First-principles data

1. monoclinic ordered Ca2Ta0.5Nb0.5P3 in C2: MGGAC density of states within about 0.4 eV of the Fermi level 0.103 states/eV per atom
2. rhombohedral Rb6(AsF6)F6 in R-3: r2SCAN electrons per atom (filled shells, F 2p) 5.6, band centre from the Fermi level (filled shells, F 2p) -1.96 eV
3. rhombohedral magnesium indium tin oxide (MgIn2SnO6) in R3: r²SCAN+D3(BJ) calculated smallest direct gap 2.564 eV
4. wurtz-stannite Cu2FeSiS4: r2SCAN mean linear thermal expansion (1000 K) 10.0 ppm/K, mean linear thermal expansion (1300 K) 10.1 ppm/K
5. orthorhombic aluminum arsenate (AlAsO4) in Cmcm: r2SCAN quadrupole coupling size (As) 36.6 MHz, highest NQR line (As) 20.8 MHz
6. HgCr2S4 in Fd-3m: vdW-DF3-opt2 volume 19 Å³/atom
7. tetragonal BeCN2 in I-42d: r2SCAN mean phonon frequency (Be) 579 cm-1, mean phonon frequency (C) 902 cm-1, mean phonon frequency (N) 653 cm-1
8. orthorhombic strontium calcium tin hydride (Sr2CaSnH2) in Cmcm: r²SCAN+rVV10 shifted to the HSE06 gap calculated onset above band gap 0.27 eV, onset of direct absorption at 10 per μm 1.58 eV, direct absorption at 589 nm 54 per μm, efficiency of an ideal solar cell 0.5 μm thick by direct absorption 19.4 %
9. rhombohedral magnesium manganese oxide (Mg4Mn9O13) in R3m: r²SCAN+U distance to the next valence band of its spin 0.01 eV
10. cubic intermetallic MgZn4Bi in F-43m: r2SCAN field gradient Vzz (Mg) 0.00 ×10²¹ V/m², field gradient Vzz (Zn) -2.28 ×10²¹ V/m², field gradient's asymmetry (Zn) 0.00, quadrupole coupling size (Zn) 6.72 MHz, highest NQR line (Zn) 2.02 MHz, field gradient Vzz (Bi) 0.00 ×10²¹ V/m²
11. tetragonal yttrium rhodium iridium carbide (YRh2IrC) in P4/mmm: r2SCAN mean Bader basin volume (Y) 13.0 Å³, mean Bader basin volume (Rh) 16.6 Å³, mean Bader basin volume (Ir) 18.6 Å³, mean Bader basin volume (C) 7.6 Å³
12. tetragonal ordered Ge0.5Si0.5S2(110) surface in I-4, terminated by Ge over S, from the bulk band edges: r2SCAN surface electron affinity 3.4 eV